crystal & symmetry & functional & remark & result \\
\hline
SnGeO3 & R-3 & r2SCAN & - & unit-cell volume (hexagonal axes, 30 atoms) 463.2 Å³ \\
yttrium phosphide YP$_2$ & P6/mmm & PBEsol & - & cell volume V 54.19 Å³; number of atoms in the cell 3 \\
LuNi$_2$B$_2$C & I4/mmm & HSE06+D3 & - & unit cell volume 120.7 Å³; number of formula units Z 2; volume per atom 10.06 Å³ \\
intermetallic AgZn$_4$ & I4/m & SevenNet-0 (machine-learned potential) & - & cell volume V 154.2 Å³; number of formula units Z 2; volume per atom 15.42 Å³ \\
SnGeSi2O8 & P3 & PBE & - & unit cell volume (12 atoms) 220.1 Å³ \\
MgZnSiO$_4$ & Cmc2$_1$ & HSE06 & - & cell volume V (Z = 4) 246.8 Å³; volume per atom 8.815 Å³ \\
rubidium calcium beryllium sulfide Rb$_2$CaBe$_2$S$_4$ & C2/m & r2SCAN & - & unit-cell volume 411.1 Å³; number of atoms in the cell 18 \\
palladium molybdenum oxide PdMo$_2$O$_8$ & Pnnm & HSE06 & - & unit-cell volume (Z = 2) 352.4 Å³ \\
intermetallic W$_2$Co$_3$Al & Cmmm & PET-OMat-S (machine-learned potential) & - & conventional cell volume 152.4 Å³; number of atoms in the cell 12 \\
intermetallic IrPtNi$_2$Al$_4$ & I4mm & r2SCAN & - & unit cell volume (Z = 2) 207.8 Å³ \\
NbReSSe$_3$ & P3m1 & PBE+D3(BJ) & - & unit-cell volume (6 atoms) 117.2 Å³ \\
intermetallic La$_2$Cu$_3$AlSn$_4$ & P$\bar{4}$m2 & PBEsol & - & conventional cell volume 214.9 Å³; number of formula units Z 1 \\
SrCdOSe & P63mc & PBEsol+D3 & - & unit-cell volume (8 atoms) 178.8 Å³; volume per atom 22.35 Å³ \\
lithium tantalum vanadium oxide Li$_2$TaVO$_6$ & R$\bar{3}$ & PBEsol & - & cell volume V (hexagonal axes, Z = 3) 293.1 Å³; volume per atom 9.770 Å³ \\
intermetallic PtZnAu$_2$ & I4/mmm & PET-OMAD-S (machine-learned potential) & - & unit cell volume 250.2 Å³; number of formula units Z 4 \\
Sn2O & P-3m1 & LAK & doubtful: it relaxed to a cell whose proportions differ from the given one's by over 8% & volume of the unit cell 66.66 Å³; number of formula units Z 1; volume per atom 22.22 Å³ \\